At the r2SCAN+rVV10 level, CePmO2I2 (P4mm, No. 99) shows a unit cell volume (Z = 1) of 151.9 Å³.
According to LDA, rock-salt PbTe (Fm-3m) has a cell volume of 260.7 Å³, a number of formula units Z of 4 and a volume per atom of 32.59 Å³.
According to LDA, Heusler MnRu2Sb has a cell volume (16 atoms) of 229.5 Å³.
At the r2SCAN+rVV10 level, Hg3SO4 (P2_1/m, No. 11) shows a unit cell volume of 296.3 Å³ and a number of formula units Z of 2.
At the PBEsol level, Bi4As2Se3S (Cm) shows a conventional cell volume of 526.7 Å³ and a number of formula units Z of 2.
At the PBE level, ZrClF (P63/mmc) shows a unit cell volume of 139.6 Å³ and a number of formula units Z of 2.
At the r2SCAN level, KFeS2 (C2/c, No. 15) shows a unit cell volume (16 atoms) of 400.2 Å³ and a volume per atom of 25.01 Å³.
At the PBEsol level, ordered ScSb0.25P0.75 (Pm-3m, No. 221) shows a unit cell volume (8 atoms) of 157.9 Å³ and a volume per atom of 19.74 Å³.
According to r2SCAN+U, FeF3 (R32, No. 155) has a unit cell volume (hexagonal axes, Z = 6) of 322.1 Å³.
According to LDA, ordered MgGe0.5Sn0.25Si0.25N2 (P1, No. 1) has a unit cell volume (16 atoms) of 190.3 Å³.
At the MACE-MPA-0+D3(BJ) (machine-learned potential) level, MnZn4S5 (P3m1, No. 156) shows a volume of the unit cell (20 atoms) of 395.1 Å³.
According to PET-MAD-S 1.6 (machine-learned potential), InPd4Sb3 (Imm2, No. 44) has a cell volume V of 328.7 Å³ and a number of formula units Z of 2.